DFT results

We ran r²SCAN on Sr3Al2P4 [C2/c] and found that its volume of the unit cell (Z = 4) is 898.2 Å³.
When TlF [Fm-3m] is calculated with GGA-PBE, the cell volume (Z = 4) is 184.0 Å³ and the volume per atom is 23.00 Å³.
We ran r²SCAN on Hf4AlCN4 [I4mm] and found that its cell volume is 224.6 Å³ and its number of atoms in the cell is 20.
We ran GGA-PBEsol on PtPdSe4 [P2/m] and found that its unit cell volume is 117.0 Å³ and its number of atoms in the cell is 6.
We ran r²SCAN+rVV10 on RbZnAuS2 [Cmme] and found that its volume of the conventional unit cell (20 atoms) is 487.2 Å³.
When stannite Ag2ZnGeS4 is calculated with PET-OMAD-S (machine-learned potential), the cell volume V (16 atoms) is 333.8 Å³.
We ran r²SCAN+D3(BJ) on Zr6AlAs2 [P-62m] and found that its conventional cell volume (Z = 1) is 180.5 Å³.
When PuSe [Pm-3m] is calculated with r²SCAN, the volume of the conventional unit cell (2 atoms) is 46.44 Å³ and the volume per atom is 23.22 Å³.
We ran r²SCAN+rVV10 on Mn2PoTe [P-6m2] and found that its cell volume V (4 atoms) is 100.7 Å³ and its volume per atom is 25.17 Å³.
When Pt3Rh [Pm-3m] is calculated with r²SCAN, the unit-cell volume is 59.58 Å³ and the number of atoms in the cell is 4.
We ran r²SCAN on CdMgS2 [Pmn2_1] and found that its unit-cell volume is 191.8 Å³ and its number of formula units Z is 2.
We ran SOGGA on Cd2OSe [Pnma] and found that its conventional cell volume (Z = 4) is 315.1 Å³.
We ran r²SCAN+rVV10 on AgSiTe2 [Pc] and found that its unit cell volume (Z = 4) is 473.4 Å³.
When MgGeAs2O8 [C2/m] is calculated with r²SCAN, the unit cell volume is 270.6 Å³, the number of atoms in the cell is 24 and the volume per atom is 11.27 Å³.
We ran PET-OMAD-S (machine-learned potential) on Al2PSb [P-4m2] and found that its unit cell volume (4 atoms) is 97.72 Å³.
We ran r²SCAN on Ti2Ge [I4/mcm] and found that its cell volume V is 193.7 Å³ and its number of formula units Z is 4.